Simulation summary

| Compound | Space group | Case | Method | Result |
|---|---|---|---|---|
| W(110) on Ti2N(101) (anti-rutile structure) | - | - | r2SCAN+rVV10 | interfacial cleavage energy 3.78 J/m²; work of adhesion W_ad (at most 2γ_metal) 3.78 J/m²; contact angle 92 degrees; equilibrium interfacial distance d_0 2.08 angstrom |
| Bi2GaAsTe6 | R3 | temperature: 300 | r2SCAN+rVV10 | LTC in the direction of easiest heat flow at 300 K from the phonon Boltzmann equation at the r2SCAN level 1.96 W m-1 K-1; average lattice thermal conductivity κ_L at 300 K without isotope scattering (Boltzmann transport equation, r2SCAN) 1.51 W m-1 K-1; fractional four-phonon contribution to the inverse lifetime of heat-carrying phonons at 300 K from Boltzmann transport theory at the r2SCAN level 8.3 %; phonon mean free path at which the normalized cumulative κ_L reaches 0.5 (BTE with r2SCAN, T = 300 K) 39.7 nm; lattice thermal conductivity κ_a at 300 K from r2SCAN BTE calculations 1.96 W m-1 K-1; lattice thermal cond. κ_latt ∥ b (T = 300 K, r2SCAN, Boltzmann eq.) 1.96 W m-1 K-1 |